First-principles data

crystal; space group; functional; magnetic moment [Bohr magnetons per atom]
Ba1 Hg1 Pb1; P63/mmc; r²SCAN; 0.00
As3 Cs1 Mn2 Sn1; Pmm2; r2SCAN+rVV10; 0.02
Na3SnS3; R-3; r2SCAN+rVV10; 0.00
I1 Li3 O1; Cmcm; r2SCAN+D4; 0.00